DFT results

MgRhCuAg [F-43m, no. 216] | r2SCAN meta-GGA | ΔE_hull: 92 meV per atom | cohesion energy: 3.62 eV atom⁻¹ | electronic density of states at the Fermi level N(EF): 0.23 per eV per atom | unenhanced Sommerfeld coefficient γ: 2.12 mJ/(mol K²) | volumetric mass density: 8.54 g/cm³
ScCuGa2 [Pnma, no. 62] | r2SCAN meta-GGA | ΔE_hull: 0.0 meV per atom | cohesion energy: 3.91 eV atom⁻¹ | electronic density of states at the Fermi level N(EF): 0.36 per eV per atom | unenhanced Sommerfeld coefficient γ: 3.44 mJ/(mol K²) | volumetric mass density: 6.47 g/cm³